Computed values

LiBa<sub>4</sub>Ga<sub>5</sub>Se<sub>12</sub> in P-42<sub>1</sub>c; vdW-DF3-opt2; unit cell volume (44 atoms) 1214 Å³
wurtzite aluminium arsenide; PBE; unit-cell volume 94.34 Å³; number of atoms in the cell 4
Ba2Gd2Cu2Ti2O11 in Pmc21; r2SCAN+U; volume of the unit cell (Z = 2) 479.9 Å³
MnCo5N2 in Cmmm; r²SCAN; unit cell volume (16 atoms) 161.4 Å³